Simulation summary

r²SCAN+rVV10 shifted to the HSE06 gap predicts that Cs2AgCuCl4 (cesium silver copper chloride) (Fddd) has a refractive index n_a at 589 nm of 1.77, a b-axis refractive index at 589 nm of 1.75 and a RI at 589 nm (along c) of 1.73.
r²SCAN+U shifted to the HSE06 gap predicts that Sr6MnInB6O18 (P-1) has a n(589 nm) at 18° from c of 1.73, a principal refractive index at 589 nm (31° from b) of 1.78 and an index of refraction at 52° to the a-axis for a wavelength of 589 nm of 1.81.
r²SCAN+rVV10 shifted to the HSE06 gap gives BP4S3Br3 (P21/m) an index of refraction at 6° to the a-axis for a wavelength of 589 nm of 2.24, a b-axis refractive index at 589 nm of 2.26 and a n(589 nm) nearly ⊥ ab of 2.42.
r²SCAN shifted to the HSE06 gap + SOC predicts that BaPoTeO6 (P312) has an index of refraction at 589 nm for light polarized perpendicular to the c-axis of 2.16 and a RI at 589 nm (along c) of 1.99.
r²SCAN+rVV10 shifted to the HSE06 gap gives SrPuO2(TeO3)2 (C2/m) an index of refraction at 52° to the a-axis for a wavelength of 589 nm of 1.95, a b-axis refractive index at 589 nm of 2.08 and a n(589 nm) at 32° from c of 2.15.
r²SCAN+rVV10 shifted to the HSE06 gap predicts that C15H12Cl2O2 (P-1) has a principal refractive index at 589 nm (56° from b) of 1.56, an index of refraction at 27° to the a-axis for a wavelength of 589 nm of 1.89 and a n(589 nm) at 42° from c of 1.97.
r²SCAN shifted to the HSE06 gap gives Rb4MoF10 (Cm) a refractive index n at 589 nm for polarisation normal to (100) of 1.52, a b-axis refractive index at 589 nm of 1.56 and a RI at 589 nm (along c) of 1.57.
r²SCAN+rVV10 shifted to the HSE06 gap predicts that TlNpCl5 (C2/c) has a n(589 nm) at 19° from c of 1.87, a b-axis refractive index at 589 nm of 1.95 and an index of refraction at 44° to the a-axis for a wavelength of 589 nm of 1.97.
r²SCAN+rVV10 shifted to the HSE06 gap gives RbNpH2Br8 (P-1) an index of refraction at 45° to the a-axis for a wavelength of 589 nm of 2.00, a n(589 nm) at 26° from c of 2.08 and a principal refractive index at 589 nm (35° from b) of 2.17.
r²SCAN shifted to the HSE06 gap gives Na2TlAgF6 (sodium thallium silver fluoride) (R3) an index of refraction at 589 nm for light polarized perpendicular to the c-axis of 1.61 and a RI at 589 nm (along c) of 1.62.
r²SCAN+U shifted to the HSE06 gap predicts that LaMnO4 (lanthanum manganese oxide) (I41/amd) has an index of refraction at 589 nm for light polarized perpendicular to the c-axis of 2.07 and a RI at 589 nm (along c) of 2.28.
r²SCAN shifted to the HSE06 gap predicts that NbTeO5 (P1) has an index of refraction at 38° to the a-axis for a wavelength of 589 nm of 2.23, a n(589 nm) at 19° from c of 2.36 and a principal refractive index at 589 nm (33° from b) of 2.47.
r²SCAN+U+rVV10 shifted to the HSE06 gap predicts that RbMnPuBr6 (P-31c) has an index of refraction at 589 nm for light polarized perpendicular to the c-axis of 1.74 and a RI at 589 nm (along c) of 1.70.
r²SCAN+rVV10 shifted to the HSE06 gap gives La2CdCl8 (lanthanum cadmium chloride) (C2/m) a n(589 nm) at 33° from c of 1.84, an index of refraction at 35° to the a-axis for a wavelength of 589 nm of 1.90 and a b-axis refractive index at 589 nm of 1.94.
r²SCAN shifted to the HSE06 gap gives Y3MnS6 (yttrium manganese sulfide) (Cmc21) a refractive index n_a at 589 nm of 2.52, a b-axis refractive index at 589 nm of 2.56 and a RI at 589 nm (along c) of 2.26.
r²SCAN shifted to the HSE06 gap + SOC gives intermetallic FrRb4Au5 (P4/mmm) an index of refraction at 589 nm for light polarized perpendicular to the c-axis of 3.22 and a RI at 589 nm (along c) of 3.23.
r²SCAN+rVV10 shifted to the HSE06 gap gives Cs2KTl3Cl6 (C2/m) a RI at 589 nm (along c) of 1.85, a refractive index n_a at 589 nm of 1.88 and a b-axis refractive index at 589 nm of 1.89.
r²SCAN shifted to the HSE06 gap gives potassium trifluoromethanolate (P21/c) a n(589 nm) nearly ⊥ ab of 1.41, a b-axis refractive index at 589 nm of 1.42 and an index of refraction at 5° to the a-axis for a wavelength of 589 nm of 1.44.
r²SCAN+U shifted to the HSE06 gap gives AgCoCrF6 (silver cobalt chromium fluoride) (P-31c) an index of refraction at 589 nm for light polarized perpendicular to the c-axis of 1.59 and a RI at 589 nm (along c) of 1.57.
r²SCAN+U+rVV10 shifted to the HSE06 gap predicts that MnIn3Cl5 (I4/mcm) has an index of refraction at 589 nm for light polarized perpendicular to the c-axis of 2.45 and a RI at 589 nm (along c) of 2.24.
r²SCAN shifted to the HSE06 gap gives CdPa2O6 (cadmium protactinium oxide) (Immm) a refractive index n_a at 589 nm of 2.27, a b-axis refractive index at 589 nm of 2.27 and a RI at 589 nm (along c) of 2.33.
r²SCAN shifted to the HSE06 gap + SOC gives C8H20Br4N2Pb (P21/c) an index of refraction at 589 nm approximately perpendicular to the bc-plane of 1.88, a b-axis refractive index at 589 nm of 1.94 and a n(589 nm) at 4° from c of 1.96.
r²SCAN shifted to the HSE06 gap predicts that BaAc2H8 (Immm) has a refractive index n_a at 589 nm of 2.35, a b-axis refractive index at 589 nm of 2.39 and a RI at 589 nm (along c) of 2.35.
r²SCAN+U+rVV10 shifted to the HSE06 gap predicts that LiMnBr3 (lithium manganese bromide) (P21/m) has a n(589 nm) at 28° from c of 1.91, an index of refraction at 29° to the a-axis for a wavelength of 589 nm of 1.93 and a principal refractive index at 589 nm (5° from b) of 1.93.
r²SCAN+rVV10 shifted to the HSE06 gap predicts that C3H9Br2N (P21/c) has a n(589 nm) at 22° from c of 1.66, an index of refraction at 38° to the a-axis for a wavelength of 589 nm of 1.69 and a b-axis refractive index at 589 nm of 1.76.
r²SCAN+rVV10 shifted to the HSE06 gap predicts that Tl5BrCl4 (R-3m) has an index of refraction at 589 nm for light polarized perpendicular to the c-axis of 2.22 and a RI at 589 nm (along c) of 2.23.
r²SCAN shifted to the HSE06 gap gives K3NaTc2O8 (potassium sodium technetium oxide) (C2/m) an index of refraction at 10° to the a-axis for a wavelength of 589 nm of 0.38, a b-axis refractive index at 589 nm of 1.58 and a n(589 nm) at 11° from c of 1.82.
r²SCAN+rVV10 shifted to the HSE06 gap predicts that C13H22O2 (Cc) has a b-axis refractive index at 589 nm of 1.63, an index of refraction at 46° to the a-axis for a wavelength of 589 nm of 1.64 and a n(589 nm) at 19° from c of 1.74.
r²SCAN+rVV10 shifted to the HSE06 gap predicts that C12H9Cl3INO (P-1) has an index of refraction at 20° to the a-axis for a wavelength of 589 nm of 1.75, a principal refractive index at 589 nm (34° from b) of 1.83 and a n(589 nm) at 36° from c of 2.02.
r²SCAN+rVV10 shifted to the HSE06 gap predicts that C5H9NO3S (P-1) has a principal refractive index at 589 nm (26° from b) of 1.54, a n(589 nm) at 53° from c of 1.72 and a n(589 nm) at 40° from c of 1.95.
r²SCAN shifted to the HSE06 gap predicts that Tl3MgHg2F9 (thallium magnesium mercury fluoride) (P-3m1) has an index of refraction at 589 nm for light polarized perpendicular to the c-axis of 1.82 and a RI at 589 nm (along c) of 1.83.
r²SCAN+rVV10 shifted to the HSE06 gap gives C13H21BrN2O (P-1) a principal refractive index at 589 nm (16° from b) of 1.58, a n(589 nm) at 42° from c of 1.79 and an index of refraction at 27° to the a-axis for a wavelength of 589 nm of 1.84.